{"formula": "B₅N₃P₂", "sg": "R3m, No. 160", "xc": "GFN1-xTB (tight binding)", "cell volume (hexagonal axes, 30 atoms) [Å³]": 247.1}
{"formula": "Sc₂Ta₄C₃P₃", "sg": "C2/c, No. 15", "xc": "r2SCAN", "unit cell volume (48 atoms) [Å³]": 666.7}